Computed values

Cu2SiS3 (Cmc2_1), Si 2p level, reference: silicon, in space group 227 / DFT (r2SCAN) / EB referred to the valence-band maximum (VBM) 101.33 eV / XPS binding energy shift 2.54 eV / initial-state contribution to the core-level shift 2.32 eV / core-hole screening contribution to the binding energy shift 0.22 eV
Pb7SnTe8 (Fm-3m), Pb 4f7/2 level / hybrid DFT (HSE06) / EB referred to the valence-band maximum (VBM) 136.18 eV